Simulation summary

crystal	space group	method	result
C15H16O5	P-1	r2SCAN+rVV10	average Bader volume of C 8.5 Å^3; average Bader volume of H 6.3 Å^3; average Bader volume of O 15.5 Å^3
cadmium germanium nitride	I-42d	r2SCAN meta-GGA	average Bader volume of Cd 16.1 Å^3; average Bader volume of Ge 8.8 Å^3; average Bader volume of N 13.7 Å^3
CrPd6Cu5	Cmmm	r2SCAN meta-GGA	average Bader volume of Cr 10.2 Å^3; average Bader volume of Pd 16.0 Å^3; average Bader volume of Cu 11.1 Å^3
Au4GaSn	C2/m	r2SCAN meta-GGA	average Bader volume of Au 22.1 Å^3; average Bader volume of Ga 12.8 Å^3; average Bader volume of Sn 18.7 Å^3
SrCuAs2	Cmcm	r2SCAN meta-GGA	average Bader volume of Sr 18.7 Å^3; average Bader volume of Cu 14.5 Å^3; average Bader volume of As 25.7 Å^3
BaCu2S3	Immm	r2SCAN meta-GGA	average Bader volume of Ba 25.8 Å^3; average Bader volume of Cu 11.9 Å^3; average Bader volume of S 23.9 Å^3
CsCoRuF6	P-1	r2SCAN+U	average Bader volume of Cs 38.2 Å^3; average Bader volume of Co 9.1 Å^3; average Bader volume of Ru 12.4 Å^3; average Bader volume of F 14.2 Å^3
Ba4Ga5	P63/mmc	r2SCAN meta-GGA	average Bader volume of Ba 34.6 Å^3; average Bader volume of Ga 27.3 Å^3
Sr2MgGeN	P4/mmm	r2SCAN meta-GGA	average Bader volume of Sr 19.6 Å^3; average Bader volume of Mg 8.2 Å^3; average Bader volume of Ge 46.0 Å^3; average Bader volume of N 23.1 Å^3
Pd2Pt8Sb	C2/m	r2SCAN meta-GGA	average Bader volume of Pd 14.1 Å^3; average Bader volume of Pt 16.2 Å^3; average Bader volume of Sb 14.2 Å^3
ScP2O7	P21	r2SCAN meta-GGA	average Bader volume of Sc 8.4 Å^3; average Bader volume of P 2.8 Å^3; average Bader volume of O 17.4 Å^3
Gd3In5	Cmcm	r2SCAN meta-GGA	average Bader volume of Gd 20.7 Å^3; average Bader volume of In 29.7 Å^3